| crystal | symmetry | functional | rms thermal displacement of Sn atoms parallel to c at 298 K [angstrom] | rms vibrational amplitude of tin in a direction perpendicular to c at 298 K [angstrom] | rms thermal displacement of Sb atoms parallel to c at 298 K [angstrom] | rms vibrational amplitude of antimony in a direction perpendicular to c at 298 K [angstrom] | rms thermal displacement of Te atoms parallel to c at 298 K [angstrom] | rms vibrational amplitude of tellurium in a direction perpendicular to c at 298 K [angstrom] |
|---|---|---|---|---|---|---|---|---|
| Sb2 Sn2 Te5 | P-3m1, trigonal | r²SCAN+rVV10 | 0.128 | 0.114 | 0.138 | 0.121 | 0.111 | 0.100 |